Simulation summary

Formula, Space group, Functional, Density ρ [g/cm3], E_hull (compound itself excluded from the hull) [meV atom⁻¹], Energy of cohesion [eV per atom], D(EF) [per eV per atom]
Ba3Mo4Ru2P6, I4/mmm, DFT (PBE), 6.31, 36, 5.12, 0.52